Computed values

In2GaN2As (P3m1), on the lattice of In2AlN2As by DFT (PBEsol) → minimum optical phonon frequency ω_min at the Γ point (imaginary modes negative) 19.32 1/cm
Cd₃Ir₂ (P3̄m1), on the lattice of Ir2In3 by DFT (r2SCAN) → minimum optical phonon frequency ω_min at the Γ point (imaginary modes negative) 75.75 1/cm